Al3GaAs4 in P-43m
functional: r2SCAN
cell volume: 182.7 Å³
number of formula units Z: 1
volume per atom: 22.84 Å³

Hf2PSe2 in R-3m
functional: HSE06+D3(BJ)
conventional cell volume (hexagonal axes): 310.0 Å³
number of atoms in the cell: 15

BeHg3S2Se2 in Fmm2
functional: PBEsol
unit-cell volume (32 atoms): 750.8 Å³

NbHS2 in P63/mmc
functional: r2SCAN+rVV10
volume of the unit cell: 121.9 Å³
number of formula units Z: 2

GdNiSn in P63/mmc
functional: PBEsol
cell volume: 121.8 Å³
number of atoms in the cell: 6

Tl4SiO4 (thallium(I) orthosilicate) in P213
functional: r2SCAN
cell volume V: 762.1 Å³
number of atoms in the cell: 36

Pd3LaGe in Imma
functional: r2SCAN
unit-cell volume (Z = 4): 401.4 Å³

TiCr2O4 in Fd-3m
functional: r2SCAN+U
conventional cell volume (56 atoms): 617.7 Å³

Al2ZnMgIr4 in I4/mmm
functional: r2SCAN
unit cell volume: 219.5 Å³
number of formula units Z: 2
volume per atom: 13.72 Å³

Sn18CuHf36P17 in P-3m1
functional: PBEsol
unit cell volume: 1439 Å³
number of formula units Z: 1
volume per atom: 19.99 Å³

fluorite-type CoSi2 in Fm-3m
functional: PBE
volume of the unit cell (Z = 4): 153.9 Å³

InZn5Ca2 in Cmcm
functional: r2SCAN
cell volume V (32 atoms): 656.6 Å³
volume per atom: 20.52 Å³

InPdSb in P42/mmc
functional: r2SCAN+rVV10
volume of the unit cell (6 atoms): 134.5 Å³

Mo2VCsO8 in P-3m1
functional: r2SCAN
unit cell volume: 225.4 Å³
number of atoms in the cell: 12
volume per atom: 18.78 Å³

WPBr in P-6m2
functional: PBE+D3(BJ)
conventional cell volume: 106.6 Å³
number of atoms in the cell: 6
volume per atom: 17.77 Å³

Bi2HgRb2Cs2 in R-3m
functional: HSE06
unit cell volume (hexagonal axes, Z = 3): 1178 Å³

GaCo2LiO4 in I-42m
functional: MACE-MPA-0 (machine-learned potential)
remark: not the ground state
unit cell volume (Z = 2): 188.8 Å³

Pt3TiSc2 in P4/mmm
functional: PBEsol
cell volume (Z = 1): 100.5 Å³

InRhTb in P-62m
functional: r2SCAN
cell volume V: 190.2 Å³
number of formula units Z: 3

Sn2Ir4Cu3 in P-3m1
functional: r2SCAN+SOC
unit cell volume: 132.2 Å³
number of formula units Z: 1

CdCl2 (cadmium(II) chloride) in Ibam
functional: PBE+D3(BJ)
unit-cell volume: 330.5 Å³
number of formula units Z: 4

LiScN2F2 in P21/c
functional: PBE
unit-cell volume: 145.0 Å³
number of atoms in the cell: 12

AuPtBa2 in Amm2
functional: PBE
unit-cell volume (Z = 2): 256.6 Å³
volume per atom: 32.07 Å³

In3AuSr in I4mm
functional: SevenNet-0 (machine-learned potential)
cell volume V: 276.6 Å³
number of formula units Z: 2